Within PBEsol, IrNi₃Pt₆Al₂ (space group P3m1) is found to have a mean density of states in a window of roughly ±0.4 eV centred on EF of 1.179 states/eV per atom.
Within r2SCAN, a (2 2 1)-oriented LaMgB₃O₇ surface (space group Cmme) (a half-occupied layer of O termination above B) is found to have an out-of-plane displacement of outer oxygen atoms (positive away from the slab centre) of -0.06 Å.
Within r2SCAN, LaNbPO (space group P4/nmm) is found to have a lanthanum electric field gradient (Vzz) of 1.61 ×10²¹ V/m², a La quadrupolar asymmetry parameter ηQ of 0.00, a magnitude of CQ(La) of 8.02 MHz, a highest NQR transition frequency for La of 1.72 MHz, a niobium electric field gradient (Vzz) of 6.41 ×10²¹ V/m² and a Nb quadrupolar asymmetry parameter ηQ of 0.00.
Within r2SCAN, LaCu₂GaP (space group I4mm) is found to have a mean atomic volume of 17 Å³/atom.